Calculated properties

FeCoB (Ima2, No. 46), double counting: fixed, bands: r2scan, kelvin: 600 by r2SCAN+DMFT at 600 K with a fixed double counting -> magnetic ions' share of the states at the poorer edge of the gap by DMFT, taken as 0 if there is no gap or a wide band sets it 0.00 %, mean lasting moment of the Fe atoms by DMFT 1.17 μB
B2 VRu (Pm-3m), double counting: fixed, bands: r2scan, kelvin: 600 by r2SCAN+DMFT at 600 K with a fixed double counting -> magnetic ions' share of the states at the poorer edge of the gap by DMFT, taken as 0 if there is no gap or a wide band sets it 0.00 %